Crystal	Symmetry	Functional	Average electron effective mass [m_e]
Rb4ZnSi2O7	P-1	r²SCAN	0.53
ZnCr₅S₈	I4̄m2	r²SCAN	1.30